Q: What does r²SCAN give for ThCr2Si2-type PrNi2As2?
A: The resistivity times mean free path along worst axis is 16.8 ×10⁻¹⁶ Ω m².

Task: estimate the r²SCAN result for Ni3IrGe4 (Pm).
Answer: resistivity times mean free path along worst axis 34.9 ×10⁻¹⁶ Ω m²

Q: What does r²SCAN give for monoclinic MoRu (C2/m)?
A: The resistivity times mean free path along worst axis is 12.3 ×10⁻¹⁶ Ω m².

Q: What does r²SCAN give for orthorhombic Ta3VMo8 (Immm)?
A: The resistivity times mean free path along worst axis is 10.6 ×10⁻¹⁶ Ω m².

Task: estimate the r²SCAN result for monoclinic Hf2ZrTaN4 (P2/m).
Answer: resistivity times mean free path along worst axis 9.57 ×10⁻¹⁶ Ω m²

Task: estimate the r²SCAN result for tetragonal TiW2B2 (P4/mbm).
Answer: resistivity times mean free path along worst axis 23.5 ×10⁻¹⁶ Ω m²

Task: estimate the r²SCAN result for monoclinic Sc2Fe2C3 (C2/m).
Answer: resistivity times mean free path along worst axis 78.0 ×10⁻¹⁶ Ω m²

Task: estimate the r²SCAN result for orthorhombic Pd6Cu5Ge (Cmmm).
Answer: resistivity times mean free path along worst axis 20.6 ×10⁻¹⁶ Ω m²